orthorhombic Hf3CBi2 (Immm) by r2SCAN+rVV10 → nearest neighbours (Hf–C) 2.19 Å, nearest neighbours (Hf–Bi) 3.17 Å
trigonal LiInSnF6 (P-31c) by r²SCAN → nearest neighbours (Li–F) 2.04 Å, nearest neighbours (In–F) 2.08 Å, nearest neighbours (Sn–F) 2.41 Å
tetragonal TiNi7Sb2As2 (I4/mmm) by r²SCAN → nearest neighbours (Ni–As) 2.30 Å, nearest neighbours (Ni–Ni) 2.53 Å, nearest neighbours (Ti–Ni) 2.53 Å, nearest neighbours (Ni–Sb) 2.58 Å
tetragonal ScNiRu2B (P4/mmm) by r²SCAN → nearest neighbours (Ni–B) 1.91 Å, nearest neighbours (Ru–B) 2.06 Å, nearest neighbours (Sc–Ru) 2.81 Å
monoclinic BaBi2 (C2/m) by r2SCAN+rVV10 → nearest neighbours (Bi–Bi) 3.10 Å, nearest neighbours (Ba–Bi) 3.55 Å
tetragonal La5GeBi4 (I4/m) by r2SCAN+rVV10 → nearest neighbours (La–Ge) 3.15 Å, nearest neighbours (La–Bi) 3.28 Å
triclinic Mn7Ti(PO4)12 (P1) by r2SCAN+U → nearest neighbours (P–O) 1.52 Å, nearest neighbours (Mn–O) 1.84 Å, nearest neighbours (Ti–O) 1.88 Å
tetragonal Y2MnIr3Ge4 (P-4m2) by r²SCAN → nearest neighbours (Ir–Ge) 2.43 Å, nearest neighbours (Mn–Ge) 2.53 Å, nearest neighbours (Y–Ge) 3.16 Å